{"formula": "Y3C", "sg": "Immm", "xc": "r²SCAN", "cell volume (Z = 2) [Å³]": 208.4}
{"formula": "FeCo2Ni3Pt3", "sg": "C2", "xc": "r²SCAN", "unit cell volume (18 atoms) [Å³]": 225.7}
{"formula": "TiNb2TaC4", "sg": "Pmm2", "xc": "optB88-vdW", "unit cell volume [Å³]": 89.01, "number of formula units Z": 1}
{"formula": "SrDy2O4", "sg": "Pnma", "xc": "HSE", "unit-cell volume (28 atoms) [Å³]": 408.8}
{"formula": "CuMn2Cr2O8", "sg": "Imm2", "xc": "r²SCAN", "volume of the unit cell (Z = 2) [Å³]": 276.4, "volume per atom [Å³]": 10.63}
{"formula": "PtGa2", "sg": "Cmce", "xc": "r2SCAN+rVV10", "cell volume [Å³]": 400.8, "number of atoms in the cell": 24}
{"formula": "OsCuC5N6O", "sg": "I4mm", "xc": "PET-OMat-S (machine-learned potential)", "conventional cell volume [Å³]": 607.1, "number of formula units Z": 2}
{"formula": "BeHg3Se2Te2", "sg": "Pmm2", "xc": "r²SCAN", "volume of the unit cell (Z = 1) [Å³]": 232.1, "volume per atom [Å³]": 29.01}
{"formula": "ZrTa2MoS8", "sg": "Pmm2", "xc": "rVV10", "unit-cell volume [Å³]": 245.2, "number of atoms in the cell": 12}
{"formula": "SiGe", "sg": "P63/mmc", "xc": "r²SCAN", "unit cell volume [Å³]": 71.17, "number of formula units Z": 2}
{"formula": "Ti3Ni", "sg": "Pm-3n", "xc": "GGA-PBE", "cell volume V (8 atoms) [Å³]": 120.8}
{"formula": "B3O3N", "sg": "Cm", "xc": "r²SCAN", "unit cell volume (Z = 4) [Å³]": 296.5}
{"formula": "CsLiNi6Sb2O12", "sg": "C2/m", "xc": "r2SCAN+U", "volume of the conventional unit cell [Å³]": 572.0, "number of atoms in the cell": 44}
{"formula": "aluminum oxide", "sg": "Cmc21", "xc": "r²SCAN", "cell volume (Z = 4) [Å³]": 262.7, "volume per atom [Å³]": 13.14}
{"formula": "Sc4Au4CuAg3", "sg": "I4mm", "xc": "PET-MAD-S 1.6 (machine-learned potential)", "unit cell volume [Å³]": 434.1, "number of atoms in the cell": 24, "volume per atom [Å³]": 18.09}
{"formula": "Mg2Pt3Ge", "sg": "R-3m", "xc": "r²SCAN", "cell volume (hexagonal axes, 18 atoms) [Å³]": 298.4, "volume per atom [Å³]": 16.58}
{"formula": "Na2AuIn", "sg": "F-43m", "xc": "r²SCAN", "cell volume V (Z = 4) [Å³]": 342.2, "volume per atom [Å³]": 21.39}
{"formula": "sodium monouranate", "sg": "Pccn", "xc": "r²SCAN", "cell volume V (28 atoms) [Å³]": 416.1}
{"formula": "Lu3Ta2O9(OH)", "sg": "P21/c", "xc": "r2SCANh", "conventional cell volume [Å³]": 750.1, "number of formula units Z": 4, "volume per atom [Å³]": 11.72}
{"formula": "Zr3Ta3Si4", "sg": "Amm2", "xc": "GGA-PBEsol", "cell volume (Z = 2) [Å³]": 334.9}
{"formula": "lithium hafnate", "sg": "C2/c", "xc": "GGA-PBE", "unit-cell volume [Å³]": 246.0, "number of atoms in the cell": 24}
{"formula": "Ti2FeGa", "sg": "P4/mmm", "xc": "r²SCAN", "cell volume (4 atoms) [Å³]": 58.52, "volume per atom [Å³]": 14.63}
{"formula": "IrTeI", "sg": "P3m1", "xc": "LDA", "unit cell volume [Å³]": 78.49, "number of atoms in the cell": 3}
{"formula": "CuFe2IO6", "sg": "R3", "xc": "CHGNet 0.3.0 (machine-learned potential)", "remark": "not the ground state", "volume of the unit cell (hexagonal axes, Z = 3) [Å³]": 346.5}
{"formula": "La-123 (La-123)", "xc": "GGA-PBEsol", "unit cell volume (Z = 1) [Å³]": 175.9}
{"formula": "RuCuAl4", "sg": "P4/mmm", "xc": "MACE-MPA-0 (machine-learned potential)", "conventional cell volume (Z = 1) [Å³]": 99.58}
{"formula": "SrMgIn3", "sg": "F222", "xc": "r2SCAN+D3(BJ)", "unit cell volume [Å³]": 547.2, "number of atoms in the cell": 20, "volume per atom [Å³]": 27.36}
{"formula": "Ba5P4", "sg": "Cmce", "xc": "MS-PBEl", "volume of the conventional unit cell (Z = 4) [Å³]": 1204}
{"formula": "Ba3Sr3Mg2", "sg": "Immm", "xc": "GGA-PBEsol", "volume of the unit cell [Å³]": 745.9, "number of formula units Z": 2}
{"formula": "cubic niobium monocarbide", "xc": "PET-OMat-S (machine-learned potential)", "unit cell volume [Å³]": 91.40, "number of formula units Z": 4}
{"formula": "BiHg2BeF7", "sg": "Pc", "xc": "HSE", "unit cell volume [Å³]": 381.0, "number of atoms in the cell": 22}
{"formula": "Zr2CN", "sg": "P4/mmm", "xc": "r²SCAN", "cell volume V [Å³]": 50.26, "number of atoms in the cell": 4}